Computed values

Al1 Cs3 Te3 (space group No. 14) | r²SCAN+rVV10 | vibrational free energy at 50 K 15 meV atom⁻¹ | vibrational free energy at 100 K 4 meV atom⁻¹ | vibrational free energy at 200 K -33 meV atom⁻¹ | vibrational free energy at 298 K -82 meV atom⁻¹ | vibrational free energy at 600 K -275 meV atom⁻¹ | vibrational free energy at 1000 K -591 meV atom⁻¹
Ni5 O15 Sr6 (space group No. 155) | r²SCAN+U | vibrational free energy at 50 K 63 meV atom⁻¹ | vibrational free energy at 100 K 61 meV atom⁻¹ | vibrational free energy at 200 K 51 meV atom⁻¹ | vibrational free energy at 298 K 33 meV atom⁻¹ | vibrational free energy at 600 K -58 meV atom⁻¹ | vibrational free energy at 1000 K -235 meV atom⁻¹
dibarium silicide (space group No. 225) | r2SCAN | vibrational free energy at 50 K 16 meV atom⁻¹ | vibrational free energy at 100 K 8 meV atom⁻¹ | vibrational free energy at 200 K -24 meV atom⁻¹ | vibrational free energy at 298 K -68 meV atom⁻¹ | vibrational free energy at 600 K -247 meV atom⁻¹ | vibrational free energy at 1000 K -545 meV atom⁻¹
Cr1 In2 O6 V1 (space group No. 146) | r²SCAN+U | vibrational free energy at 50 K 66 meV atom⁻¹ | vibrational free energy at 100 K 65 meV atom⁻¹ | vibrational free energy at 200 K 58 meV atom⁻¹ | vibrational free energy at 298 K 43 meV atom⁻¹ | vibrational free energy at 600 K -39 meV atom⁻¹ | vibrational free energy at 1000 K -204 meV atom⁻¹
Mn7 Pd9 (space group No. 139) | r2SCAN | vibrational free energy at 50 K 29 meV atom⁻¹ | vibrational free energy at 100 K 25 meV atom⁻¹ | vibrational free energy at 200 K 6 meV atom⁻¹ | vibrational free energy at 298 K -24 meV atom⁻¹ | vibrational free energy at 600 K -160 meV atom⁻¹ | vibrational free energy at 1000 K -400 meV atom⁻¹
rubidium pentasulfide (space group No. 19) | r²SCAN+rVV10 | vibrational free energy at 50 K 31 meV atom⁻¹ | vibrational free energy at 100 K 25 meV atom⁻¹ | vibrational free energy at 200 K 1 meV atom⁻¹ | vibrational free energy at 298 K -33 meV atom⁻¹ | vibrational free energy at 600 K -182 meV atom⁻¹ | vibrational free energy at 1000 K -437 meV atom⁻¹
phosphorus pentoxide (space group No. 43) | r2SCAN | vibrational free energy at 50 K 106 meV atom⁻¹ | vibrational free energy at 100 K 104 meV atom⁻¹ | vibrational free energy at 200 K 97 meV atom⁻¹ | vibrational free energy at 298 K 84 meV atom⁻¹ | vibrational free energy at 600 K 17 meV atom⁻¹ | vibrational free energy at 1000 K -122 meV atom⁻¹
aluminum tantalate (space group No. 12) | r2SCAN | vibrational free energy at 50 K 80 meV atom⁻¹ | vibrational free energy at 100 K 79 meV atom⁻¹ | vibrational free energy at 200 K 73 meV atom⁻¹ | vibrational free energy at 298 K 60 meV atom⁻¹ | vibrational free energy at 600 K -12 meV atom⁻¹ | vibrational free energy at 1000 K -162 meV atom⁻¹
Pt2Mo-type VNi2 (space group Immm) | r2SCAN | vibrational free energy at 50 K 39 meV atom⁻¹ | vibrational free energy at 100 K 38 meV atom⁻¹ | vibrational free energy at 200 K 25 meV atom⁻¹ | vibrational free energy at 298 K 2 meV atom⁻¹ | vibrational free energy at 600 K -110 meV atom⁻¹ | vibrational free energy at 1000 K -317 meV atom⁻¹
CaSc3(BO3)4 (space group R32) | r2SCAN | vibrational free energy at 50 K 92 meV atom⁻¹ | vibrational free energy at 100 K 91 meV atom⁻¹ | vibrational free energy at 200 K 83 meV atom⁻¹ | vibrational free energy at 298 K 70 meV atom⁻¹ | vibrational free energy at 600 K -3 meV atom⁻¹ | vibrational free energy at 1000 K -152 meV atom⁻¹
Ag2 Al1 Sc1 Se4 (space group No. 31) | r²SCAN+rVV10 | vibrational free energy at 50 K 27 meV atom⁻¹ | vibrational free energy at 100 K 20 meV atom⁻¹ | vibrational free energy at 200 K -6 meV atom⁻¹ | vibrational free energy at 298 K -43 meV atom⁻¹ | vibrational free energy at 600 K -199 meV atom⁻¹ | vibrational free energy at 1000 K -465 meV atom⁻¹
Cu3 F2 O6 Se2 (space group No. 12) | r²SCAN+rVV10 | vibrational free energy at 50 K 60 meV atom⁻¹ | vibrational free energy at 100 K 57 meV atom⁻¹ | vibrational free energy at 200 K 43 meV atom⁻¹ | vibrational free energy at 298 K 21 meV atom⁻¹ | vibrational free energy at 600 K -84 meV atom⁻¹ | vibrational free energy at 1000 K -278 meV atom⁻¹
Tb(SO4)F·H2O (space group No. 14) | r2SCAN | vibrational free energy at 50 K 129 meV atom⁻¹ | vibrational free energy at 100 K 128 meV atom⁻¹ | vibrational free energy at 200 K 120 meV atom⁻¹ | vibrational free energy at 298 K 105 meV atom⁻¹ | vibrational free energy at 600 K 32 meV atom⁻¹ | vibrational free energy at 1000 K -114 meV atom⁻¹
Cd1 F6 Pd1 (space group No. 148) | r2SCAN | vibrational free energy at 50 K 53 meV atom⁻¹ | vibrational free energy at 100 K 50 meV atom⁻¹ | vibrational free energy at 200 K 36 meV atom⁻¹ | vibrational free energy at 298 K 13 meV atom⁻¹ | vibrational free energy at 600 K -94 meV atom⁻¹ | vibrational free energy at 1000 K -293 meV atom⁻¹
chromium phosphide (space group No. 62) | r2SCAN | vibrational free energy at 50 K 50 meV atom⁻¹ | vibrational free energy at 100 K 49 meV atom⁻¹ | vibrational free energy at 200 K 40 meV atom⁻¹ | vibrational free energy at 298 K 21 meV atom⁻¹ | vibrational free energy at 600 K -74 meV atom⁻¹ | vibrational free energy at 1000 K -259 meV atom⁻¹
C3 Ga2 Hf5 (space group No. 166) | r2SCAN | vibrational free energy at 50 K 51 meV atom⁻¹ | vibrational free energy at 100 K 48 meV atom⁻¹ | vibrational free energy at 200 K 33 meV atom⁻¹ | vibrational free energy at 298 K 8 meV atom⁻¹ | vibrational free energy at 600 K -104 meV atom⁻¹ | vibrational free energy at 1000 K -310 meV atom⁻¹
Hg1 Mn1 Te2 (space group No. 160) | r²SCAN+rVV10 | vibrational free energy at 50 K 15 meV atom⁻¹ | vibrational free energy at 100 K 5 meV atom⁻¹ | vibrational free energy at 200 K -31 meV atom⁻¹ | vibrational free energy at 298 K -78 meV atom⁻¹ | vibrational free energy at 600 K -268 meV atom⁻¹ | vibrational free energy at 1000 K -579 meV atom⁻¹
Al3 Cr1 O6 (space group No. 7) | r²SCAN+U | vibrational free energy at 50 K 89 meV atom⁻¹ | vibrational free energy at 100 K 89 meV atom⁻¹ | vibrational free energy at 200 K 86 meV atom⁻¹ | vibrational free energy at 298 K 77 meV atom⁻¹ | vibrational free energy at 600 K 20 meV atom⁻¹ | vibrational free energy at 1000 K -109 meV atom⁻¹
LiSmP4O12 (space group C2/c) | r2SCAN | vibrational free energy at 50 K 98 meV atom⁻¹ | vibrational free energy at 100 K 97 meV atom⁻¹ | vibrational free energy at 200 K 90 meV atom⁻¹ | vibrational free energy at 298 K 77 meV atom⁻¹ | vibrational free energy at 600 K 7 meV atom⁻¹ | vibrational free energy at 1000 K -136 meV atom⁻¹
Cu3 S2 Te2 V1 (space group No. 35) | r2SCAN | vibrational free energy at 50 K 34 meV atom⁻¹ | vibrational free energy at 100 K 30 meV atom⁻¹ | vibrational free energy at 200 K 12 meV atom⁻¹ | vibrational free energy at 298 K -18 meV atom⁻¹ | vibrational free energy at 600 K -149 meV atom⁻¹ | vibrational free energy at 1000 K -383 meV atom⁻¹